Calculated properties

When the point defect $\mathrm{As_{Al}}$ in non-crystalline LaAlO$_{3}$ is calculated with hybrid DFT (HSE06) (remark: this method missed its lab check; a learned potential made the glass; only 3 of 6 sites gave a value), the standard deviation over sites of the vertical level above valence band (charge 0 to +1) is 0.18 eV.
When the point defect $\mathrm{As_{Al}}$ in non-crystalline Al$_{2}$HfO$_{5}$ is calculated with hybrid DFT (HSE06) (remark: this method missed its lab check; a learned potential made the glass), the standard deviation over sites of the vertical level above valence band (charge +2 to +1) is 0.33 eV, the standard deviation over sites of the vertical level above valence band (charge +1 to +2) is 0.45 eV, the standard deviation over sites of the vertical level above valence band (charge +1 to 0) is 0.41 eV, the standard deviation over sites of the vertical level above valence band (charge 0 to +1) is 0.06 eV and the standard deviation over sites of the vertical level above valence band (charge -1 to 0) is 0.24 eV.
We ran hybrid DFT (HSE06) on the point defect $\mathrm{N_{O}}$ in non-crystalline SnO$_{2}$ (remark: this method missed its lab check; a learned potential made the glass; only 2 of 6 sites gave a value) and found that its standard deviation over sites of the vertical level above valence band (charge 0 to +1) is 0.21 eV.
We ran hybrid DFT (HSE06) on the point defect $\mathrm{Si_{O}}$ in non-crystalline Si$_{2}$N$_{2}$O (remark: this method missed its lab check in oxides; a learned potential made the glass) and found that its standard deviation over sites of the vertical level above valence band (charge -2 to -1) is 0.61 eV.
We ran hybrid DFT (HSE06) on the point defect $\mathrm{Ge_{In}}$ in non-crystalline In$_{2}$O$_{3}$ (remark: this method missed its lab check; a learned potential made the glass; only 2 of 6 sites gave a value) and found that its standard deviation over sites of the vertical level above valence band (charge -1 to 0) is 0.25 eV.